rhombohedral MgNi₄O₈ (space group R3̄m)
functional: Boltzmann equation in the hybrid HSE06
remark: without scattering by spins, k-mesh untested
ratio of maximum to minimum directional lattice thermal conductivity at 300 K from the Boltzmann transport equation with HSE06: 4.96
κL along the lowest-κ direction at 300 K (HSE06, BTE): 8.44 W m-1 K-1
directionally averaged HSE06 κL at 300 K: 30.73 W m-1 K-1